beta-CrPO4
functional: r2SCAN+U
mean phonon frequency (Cr): 309 cm-1
mean phonon frequency (P): 644 cm-1
mean phonon frequency (O): 547 cm-1